DFT results

Ba2TlPCl2 in P-6m2
functional: GW (G₀W₀@PBE)
calculated bandgap: 1.44 eV

4H-barium manganite in #194
functional: r²SCAN + SOC
magnetic anisotropy constant K: -0.17 MJ/m³
MCA energy: -0.066 meV per magnetic atom

AlSb(BO3)2 in C2
functional: rev-vdW-DF2
density: 3.41 g/cc
decomposition energy (negative if stable): 25 meV/atom

Cs2Rb2TeSe in P4mm
functional: r²SCAN+rVV10 shifted to the HSE06 gap
n∞: 1.88
electronic part of the relative permittivity (εel): 3.53
refractive index at a wavelength of 589 nm: 1.99
long-wavelength refractive-index anisotropy: 0.009
birefringence value (Δn) at λ = 589 nm: 0.013
threshold energy for direct absorption of 1 per micrometer: 3.07 eV

cubic V3Sn (110)/tetragonal CuAlSe2 (101) Schottky contact
functional: r²SCAN+rVV10 with HSE06 band edges
remark: this method failed a lab check: a barrier's change between two metals on one substrate
ΦBn: 1.18 eV
ΦBp: 1.13 eV

Ca3Ge in P21/m
functional: DFT (r2SCAN)
cohesive energy Ec: 2.97 eV per atom
density: 2.40 g/cc

Ca2Pd2Pt in Immm
functional: DFT (r2SCAN)
average QTAIM charge of Ca: 1.39 e
average QTAIM charge of Pd: -0.83 e
average QTAIM charge of Pt: -1.13 e

ZrCuGaAl in #47
functional: DFT (r2SCAN)
11 component of the elastic stiffness tensor in Voigt notation: 215 GPa
12 component of the elastic stiffness tensor in Voigt notation: 83.8 GPa
13 component of the elastic stiffness tensor in Voigt notation: 69.9 GPa
22 component of the elastic stiffness tensor in Voigt notation: 203 GPa
23 component of the elastic stiffness tensor in Voigt notation: 84.8 GPa
33 component of the elastic stiffness tensor in Voigt notation: 197 GPa

LuSbO3 in #160
functional: HSE06+BSE
remark: doubtful
exciton binding energy (lowest direct state): 0.513 eV
E_opt (first bright exciton): 4.406 eV
refractive index at 589 nm including excitonic effects: 2.143

CoAuSe2 in R-3m
functional: hybrid DFT (HSE06)
calculated bandgap: 0.57 eV

C12H24Cl4CuN6O8S2 in #2
functional: r²SCAN+rVV10
dNN(H–O): 0.97 Å
dNN(N–H): 1.01 Å
dNN(H–C): 1.08 Å
dNN(N–C): 1.35 Å
shortest C–C bond length: 1.38 Å
dNN(O–S): 1.46 Å

MgCdTe2 in #26, Cd_Mg, under the most favorable growth conditions for the defect
functional: r²SCAN+rVV10 with HSE06 band edges
midgap formation energy: 0.01 eV